DFT results

| formula | symmetry | theory | result |
|---|---|---|---|
| tetragonal Ga₂Ti₅V | P-4m2, no. 115 | r2SCAN | mean Bader charge (Ti) 0.68 e; mean Bader charge (V) -0.04 e; mean Bader charge (Ga) -1.68 e |
| tetragonal ordered Mg₂.₅Zn₀.₅PdIn | P4/mbm, no. 127 | r2SCAN | mean Bader charge (Mg) 1.44 e; mean Bader charge (Pd) -2.22 e; mean Bader charge (Zn) -1.71 e; mean Bader charge (In) -0.52 e |
| monoclinic PaSc₂Se₆Tl₂ | C2/m, no. 12 | r2SCAN+rVV10 | mean Bader charge (Tl) 0.60 e; mean Bader charge (Sc) 1.80 e; mean Bader charge (Pa) 2.09 e; mean Bader charge (Se) -1.15 e |
| tau2-Al₉Cr₃Si | - | r2SCAN | mean Bader charge (Cr) -1.60 e; mean Bader charge (Al) 0.72 e; mean Bader charge (Si) -1.72 e |